Calculated properties

RuRhPtAl (F-43m)
functional: SOGGA
unit-cell volume: 223.0 Å³
number of formula units Z: 4
volume per atom: 13.94 Å³

CdZnSe2 (R3m)
functional: DFT-PBEsol
unit-cell volume (hexagonal axes): 302.8 Å³
number of atoms in the cell: 12

orthorhombic C$_{6}$HCl$_{6}$N (Pbcm)
functional: r²SCAN+rVV10
unit-cell volume (Z = 4): 968.8 Å³

rhombohedral Pb$_{4}$S$_{2}$SnTe$_{3}$ (R$\bar{3}$m)
functional: MACE-MPA-0 (machine-learned potential)
unit-cell volume (hexagonal axes): 943.5 Å³
number of formula units Z: 3

tetragonal AuHf$_{4}$Rh (P4/mmm)
functional: MS0
unit-cell volume: 114.0 Å³
number of atoms in the cell: 6

monoclinic Ba$_{2}$S$_{4}$Zr (P2$_{1}$/m)
functional: r²SCAN+rVV10
unit-cell volume: 419.9 Å³
number of atoms in the cell: 14

Ta2NbVO10 (Pm)
functional: MACE-MPA-0 (machine-learned potential)
unit-cell volume: 195.2 Å³
number of formula units Z: 1

tetragonal CrRh$_{6}$Y (P4/mmm)
functional: DFT-r2SCAN
unit-cell volume: 117.4 Å³
number of formula units Z: 1

tetragonal Ba$_{2}$F$_{2}$O$_{2}$Pt (I4/mmm)
functional: SevenNet-l3i5 (machine-learned potential)
unit-cell volume: 253.6 Å³
number of atoms in the cell: 14

GaGeTe3 (Cmc21)
functional: r²SCAN+rVV10
unit-cell volume: 593.2 Å³
number of atoms in the cell: 20

trigonal Hf$_{3}$LiSe$_{6}$ (P$\bar{3}$1m)
functional: r²SCAN+rVV10
unit-cell volume: 232.0 Å³
number of atoms in the cell: 10
volume per atom: 23.20 Å³

orthorhombic Nb$_{3}$NiW$_{2}$ (Pmmm)
functional: DFT-PBEsol
unit-cell volume (Z = 1): 95.97 Å³

rhombohedral HgPbS$_{2}$ (R3m)
functional: rev-vdW-DF2
unit-cell volume (hexagonal axes): 326.7 Å³
number of atoms in the cell: 12
volume per atom: 27.22 Å³

cubic CaNSc$_{3}$ (Pm$\bar{3}$m)
functional: DFT-r2SCAN
unit-cell volume: 102.5 Å³
number of formula units Z: 1

Zr2PtSb4 (P-4m2)
functional: r²SCAN+rVV10
unit-cell volume (7 atoms): 162.5 Å³
volume per atom: 23.21 Å³

hexagonal CrCuMgTe$_{3}$ (P$\bar{6}$c2)
functional: r²SCAN+rVV10
unit-cell volume (12 atoms): 293.3 Å³
volume per atom: 24.44 Å³

Cs3Au4Tl (Pmmn)
functional: DFT-r2SCAN
unit-cell volume: 601.6 Å³
number of formula units Z: 2

monoclinic Au$_{3}$Zn$_{8}$ (C2/m)
functional: PET-OMat-S (machine-learned potential)
unit-cell volume (Z = 2): 342.3 Å³

orthorhombic Cu$_{5}$Pd (Cmmm)
functional: DFT-r2SCAN
unit-cell volume: 144.8 Å³
number of atoms in the cell: 12

ScFe4Al8 (I4/mmm)
functional: DFT-PBE
unit-cell volume (Z = 2): 369.2 Å³

tetragonal As$_{4}$HgMgSi$_{2}$ (I$\bar{4}$)
functional: r²SCAN+rVV10
unit-cell volume: 374.7 Å³
number of formula units Z: 2
volume per atom: 23.42 Å³

tetragonal B$_{4}$O$_{8}$Si (I$\bar{4}$)
functional: DFT-HSE06
unit-cell volume: 478.4 Å³
number of atoms in the cell: 26
volume per atom: 18.40 Å³

orthorhombic AlGa$_{2}$P$_{3}$ (C222)
functional: PET-OMAD-S (machine-learned potential)
unit-cell volume (Z = 4): 485.5 Å³

cubic BeTe (F$\bar{4}$3m)
functional: DFT-PBEsol
unit-cell volume (Z = 4): 176.8 Å³

MnInO3 (R3m)
functional: DFT-PBE
remark: not the ground state
unit-cell volume (hexagonal axes, 15 atoms): 182.6 Å³

triclinic La$_{3}$O$_{6}$Ti (P$\bar{1}$)
functional: r²SCAN+U
unit-cell volume: 880.8 Å³
number of formula units Z: 6

hexagonal Cr$_{3}$S$_{8}$Ta (P$\bar{6}$m2)
functional: DFT-r2SCAN
unit-cell volume (12 atoms): 224.6 Å³

trigonal Mo$_{2}$SSe$_{7}$W$_{2}$ (P3m1)
functional: PBE+D3(BJ)
unit-cell volume: 233.7 Å³
number of atoms in the cell: 12

monoclinic ordered In$_{2}$S$_{2.5}$Te$_{0.5}$ (C2/m)
functional: DFT-HSE06
unit-cell volume: 491.9 Å³
number of atoms in the cell: 20

tetragonal AsClHfO$_{4}$ (P4/n)
functional: DFT-r2SCAN
unit-cell volume (Z = 2): 233.5 Å³

monoclinic CdPd$_{2}$Si (P2$_{1}$)
functional: DFT-r2SCAN
unit-cell volume: 126.1 Å³
number of formula units Z: 2

hexagonal N$_{3}$NbRuZr (P6$_{3}$22)
functional: DFT (LDA)
unit-cell volume (Z = 2): 127.5 Å³